First-principles data

At the r2SCAN level, tetragonal SmAg₂Ge₂ (I4/mmm) shows a bulk modulus K of 93 GPa.

At the r2SCAN level, Nb4PdIn (Cmmm) shows a bulk modulus K of 164 GPa.

At the r2SCAN+U level, hexagonal Fe₂BP₃O₁₂ (P6₃/m) shows a bulk modulus K of 74 GPa.

At the r2SCAN level, Zr4PtB6 (Cmmm) shows a bulk modulus K of 226 GPa.